## In4 S1 Se1 Te2 [Fmm2, No. 42]
DFT (PBEsol) results
conventional cell volume: 904.5 Å³
number of formula units Z: 4

## Ge-III
GFN1-xTB (tight binding) results
cell volume (12 atoms): 268.4 Å³
volume per atom: 22.37 Å³

## Bi2 Mo3 O12 [P2_1/c, No. 14]
DFT (PBEsol) results
volume of the unit cell: 943.8 Å³
number of formula units Z: 4

## beta-NaGaO2
r2SCAN+rVV10 results
unit cell volume (16 atoms): 206.9 Å³
volume per atom: 12.93 Å³

## H4 Sr1 Ti1 [R-3m, No. 166]
MACE-MPA-0 (machine-learned potential) results
unit-cell volume (hexagonal axes): 192.2 Å³
number of atoms in the cell: 18

## B1 BaO
DFT (PBEsol) results
cell volume (8 atoms): 169.4 Å³

## CdHgSSe [Pmm2]
DFT (PBEsol) results
unit cell volume (4 atoms): 107.1 Å³

## TiTaMoCo [Imm2]
EAM (force field) results
remark: doubtful: it relaxed to a cell whose proportions differ from the given one's by over 8%
volume of the conventional unit cell: 125.3 Å³
number of atoms in the cell: 8

## WGeSi [I4mm]
DFT (PBE) results
unit-cell volume: 87.33 Å³
number of formula units Z: 2

## S4 Se2 Sn2 Ti1 [C2/m, No. 12]
rVV10 results
unit cell volume (18 atoms): 423.8 Å³

## Ge1 Li2 O6 W1 [P4/m, No. 83]
revPBE results
cell volume V: 106.8 Å³
number of formula units Z: 1

## Se6 Sn1 Ti2 [P-31m, No. 162]
rev-vdW-DF2 results
volume of the unit cell: 209.1 Å³
number of formula units Z: 1

## Au1 Y2 Zn1 [Fm-3m, No. 225]
r2SCAN meta-GGA results
cell volume V (16 atoms): 365.9 Å³

## Ag4 Li1 [Immm, No. 71]
HSE06 hybrid DFT results
unit cell volume (10 atoms): 172.8 Å³
volume per atom: 17.28 Å³

## Cu2Al3 [P-3m1]
PET-OMAD-S (machine-learned potential) results
cell volume V (5 atoms): 72.46 Å³

## C1 Hf2 N1 [P4/mmm, No. 123]
DFT-LDA results
cell volume (4 atoms): 46.20 Å³
volume per atom: 11.55 Å³

## RaGe3 [R-3m]
r2SCAN meta-GGA results
conventional cell volume (hexagonal axes): 672.0 Å³
number of atoms in the cell: 24

## Al4 Se3 Te2 [C2/m, No. 12]
r2SCAN+rVV10 results
cell volume V: 404.5 Å³
number of formula units Z: 2
volume per atom: 22.47 Å³

## Ge2 Ni5 Si1 Ti4 [C2, No. 5]
r2SCAN meta-GGA results
unit cell volume (24 atoms): 322.1 Å³
volume per atom: 13.42 Å³

## Cr2 N4 V1 W1 [P3m1, No. 156]
PET-OMat-S (machine-learned potential) results
unit cell volume (Z = 1): 83.53 Å³

## δ′-NbN
DFT (PBE) results
cell volume V (Z = 2): 42.85 Å³
volume per atom: 10.71 Å³

## As2 Bi6 Sb1 Sn3 [C2/m, No. 12]
DFT (PBEsol) results
cell volume (Z = 2): 701.6 Å³

## Au1 Cl6 Cs1 Cu1 Rb1 [I-4m2, No. 119]
r2SCAN meta-GGA results
volume of the unit cell (Z = 2): 547.7 Å³

## Al5 As1 In1 Sb5 [P3m1, No. 156]
HISS results
conventional cell volume: 345.6 Å³
number of formula units Z: 1